{"compound": "orthorhombic BaAg2ZnAl", "space_group": "Imm2", "method": "r²SCAN", "energy above hull (E_hull) [meV/atom]": 91, "cohesive energy (E_coh) [eV/atom]": 2.76, "DOS at the Fermi level [per eV per atom]": 0.47, "bare linear specific-heat coefficient γb [mJ/(mol K²)]": 5.50, "theoretical density [g/cm³]": 6.29}
{"compound": "monoclinic Pt2Bi5", "space_group": "C2/c", "method": "r2SCAN+rVV10", "energy above hull (E_hull) [meV/atom]": 53, "cohesive energy (E_coh) [eV/atom]": 3.75, "DOS at the Fermi level [per eV per atom]": 0.45, "bare linear specific-heat coefficient γb [mJ/(mol K²)]": 7.35, "theoretical density [g/cm³]": 12.62, "energy of formation including the spin-orbit interaction [eV/atom]": -0.120}
{"compound": "trigonal MgHf2P3", "space_group": "P-3m1", "method": "r²SCAN", "energy above hull (E_hull) [meV/atom]": 4, "cohesive energy (E_coh) [eV/atom]": 5.29, "DOS at the Fermi level [per eV per atom]": 0.20, "bare linear specific-heat coefficient γb [mJ/(mol K²)]": 2.88, "theoretical density [g/cm³]": 7.15, "energy of formation including the spin-orbit interaction [eV/atom]": -1.191}
{"compound": "Ag5Zn8 alloyed with Cu at 3 of 10 Ag positions", "method": "r²SCAN", "remark": "it fails the test of stability", "volume change vs. the unreacted elements [%]": -1.95, "enthalpy of formation [eV/atom]": -0.0613, "energy above the convex hull of competing phases [eV/atom]": 0.00090}
{"compound": "CoNi5", "space_group": "P2/m", "system": "+0.5% biaxial strain in the (100) plane", "method": "PBEsol+DMFT", "Sommerfeld coefficient [mJ/(mol K²)]": 136.44}
{"compound": "tetragonal NbCoGa2", "space_group": "P4/mmm", "method": "PBEsol+DMFT", "Sommerfeld coefficient [mJ/(mol K²)]": 9.820}
{"compound": "Sc4Zr2Ga3N3", "space_group": "C2/c", "method": "r²SCAN", "energy above hull (E_hull) [meV/atom]": 120, "cohesive energy (E_coh) [eV/atom]": 5.52, "DOS at the Fermi level [per eV per atom]": 0.37, "bare linear specific-heat coefficient γb [mJ/(mol K²)]": 10.6, "theoretical density [g/cm³]": 5.35}
{"compound": "tetragonal LaY2SnC", "space_group": "P4/mmm", "method": "r²SCAN", "energy above hull (E_hull) [meV/atom]": 43, "cohesive energy (E_coh) [eV/atom]": 5.29, "DOS at the Fermi level [per eV per atom]": 0.46, "bare linear specific-heat coefficient γb [mJ/(mol K²)]": 5.45, "theoretical density [g/cm³]": 5.89, "energy of formation including the spin-orbit interaction [eV/atom]": -0.684}
{"compound": "rhombohedral GdNi3Al9", "space_group": "R32", "method": "r²SCAN", "energy above hull (E_hull) [meV/atom]": 0.0, "cohesive energy (E_coh) [eV/atom]": 4.41, "DOS at the Fermi level [per eV per atom]": 0.18, "bare linear specific-heat coefficient γb [mJ/(mol K²)]": 5.6, "theoretical density [g/cm³]": 4.61}
{"compound": "orthorhombic MoPd4Pt3", "space_group": "Pmmn", "method": "r²SCAN", "energy above hull (E_hull) [meV/atom]": 6, "cohesive energy (E_coh) [eV/atom]": 5.05, "DOS at the Fermi level [per eV per atom]": 0.88, "bare linear specific-heat coefficient γb [mJ/(mol K²)]": 16.48, "theoretical density [g/cm³]": 15.29, "energy of formation including the spin-orbit interaction [eV/atom]": -0.164}
{"compound": "Zr5AlSb2", "space_group": "I4/mcm", "method": "r²SCAN", "energy above hull (E_hull) [meV/atom]": 0.0, "cohesive energy (E_coh) [eV/atom]": 5.40, "DOS at the Fermi level [per eV per atom]": 0.53, "bare linear specific-heat coefficient γb [mJ/(mol K²)]": 9.92, "theoretical density [g/cm³]": 6.99, "energy of formation including the spin-orbit interaction [eV/atom]": -0.755}
{"compound": "LiPa9O20", "space_group": "P-1", "method": "r²SCAN", "energy above hull (E_hull) [meV/atom]": 0.0, "cohesive energy (E_coh) [eV/atom]": 7.66, "DOS at the Fermi level [per eV per atom]": 0.37, "bare linear specific-heat coefficient γb [mJ/(mol K²)]": 26.4, "theoretical density [g/cm³]": 9.94, "energy of formation including the spin-orbit interaction [eV/atom]": -3.820}
{"compound": "rock-salt ThC", "space_group": "Fm-3m", "method": "r2SCAN, harmonic", "ω_upper/ω_lower of the lowest phonon gap (r2SCAN, 1 if none)": 1, "E_ZPE (r2SCAN) [meV/atom]": 37.5, "DFT (r2SCAN) vibrational entropy at T = 298 K [J/(mol K)]": 62.8, "experiment": "standard entropy = 58 J/(mol K) (NaCl type)"}
{"compound": "tetragonal Ag2Zn", "space_group": "I4/mmm", "method": "r²SCAN", "energy above hull (E_hull) [meV/atom]": 14, "cohesive energy (E_coh) [eV/atom]": 2.43, "DOS at the Fermi level [per eV per atom]": 0.25, "bare linear specific-heat coefficient γb [mJ/(mol K²)]": 1.80, "theoretical density [g/cm³]": 9.68}
{"compound": "tetragonal Sc6Ga2C", "space_group": "P4/mmm", "method": "r²SCAN", "energy above hull (E_hull) [meV/atom]": 35, "cohesive energy (E_coh) [eV/atom]": 4.75, "DOS at the Fermi level [per eV per atom]": 0.55, "bare linear specific-heat coefficient γb [mJ/(mol K²)]": 11.61, "theoretical density [g/cm³]": 4.01}
{"compound": "MgGeP2O8", "space_group": "C2/m", "method": "PBEsol", "lowest optical-branch frequency at the BZ center (negative for an imaginary mode) [cm⁻¹]": 151.4, "one-third of the trace of the high-frequency dielectric tensor": 3.092, "αV/3 (300 K) [ppm/K]": 11.22, "Grüneisen constant γ at 300 K": 1.056, "heat capacity at 300 K under constant pressure [J/(mol K)]": 195.4, "absolute entropy at 298.15 K [J/(mol K)]": 167.3}
{"compound": "orthorhombic HfTi2C (100)", "space_group": "Cmmm", "system": "4.6 Å thick", "method": "PBEsol+DMFT", "Sommerfeld coefficient [mJ/(mol K²)]": 15.780}
{"compound": "hexagonal Mo4SiC2P", "space_group": "P-6m2", "method": "PBEsol+DMFT", "Sommerfeld coefficient [mJ/(mol K²)]": 13.664}
{"compound": "hexagonal Sc2Nb2AlC3", "space_group": "P63/mmc", "system": "element: Al", "method": "r2SCAN, harmonic", "ω_upper/ω_lower of the lowest phonon gap (r2SCAN, 1 if none)": 1.46, "E_ZPE (r2SCAN) [meV/atom]": 65.5, "DFT (r2SCAN) vibrational entropy at T = 298 K [J/(mol K)]": 152.8, "aluminum phonon band centre ωav (r2SCAN) [cm⁻¹]": 160, "⟨F⟩_Al (r²SCAN) [N/m]": 49, "one-dimensional root-mean-square displacement of aluminum at 0 K from r2SCAN [Å]": 0.0693}
{"compound": "hexagonal Sc2ZrB6", "space_group": "P6/mmm", "method": "r²SCAN", "energy above hull (E_hull) [meV/atom]": 2, "cohesive energy (E_coh) [eV/atom]": 6.61, "DOS at the Fermi level [per eV per atom]": 0.25, "bare linear specific-heat coefficient γb [mJ/(mol K²)]": 5.31, "theoretical density [g/cm³]": 4.48}
{"compound": "rhombohedral Nb2V3Al", "space_group": "R-3m", "method": "PBEsol+DMFT", "Sommerfeld coefficient [mJ/(mol K²)]": 17.640}
{"compound": "orthorhombic Mg2GeO4", "space_group": "Imma", "method": "r²SCAN", "S_vib at 50 K [J/(mol K)]": 2.1, "S_vib at 100 K [J/(mol K)]": 14.0, "S_vib at 200 K [J/(mol K)]": 54.6, "S_vib at 298 K [J/(mol K)]": 97.3, "S_vib at 600 K [J/(mol K)]": 198.1, "S_vib at 1000 K [J/(mol K)]": 282.1}
{"compound": "SrCu3S3", "space_group": "P63/m", "method": "r²SCAN", "energy above hull (E_hull) [meV/atom]": 45, "cohesive energy (E_coh) [eV/atom]": 4.04, "DOS at the Fermi level [per eV per atom]": 0.34, "bare linear specific-heat coefficient γb [mJ/(mol K²)]": 5.60, "theoretical density [g/cm³]": 4.21}
{"compound": "tetragonal HfRhIn5", "space_group": "P4/mmm", "system": "at p = 2 GPa", "method": "PBEsol+DMFT", "Sommerfeld coefficient [mJ/(mol K²)]": 6.692}